First-principles data

formula	symmetry	method	result	measured
MoNa2O4	P-1	DFT-HSE06	calculated least direct gap 6.02 eV; calculated band gap with spin-orbit coupling 6.02 eV	MoNa2O4 (Fd-3m): optical gap 4.57 eV (absorption edge from [F(R)hv]^2 plot, UV-Vis diffuse reflectance)
Ca2O6RuSc	P21/c	DFT-HSE06	calculated least direct gap 2.47 eV	-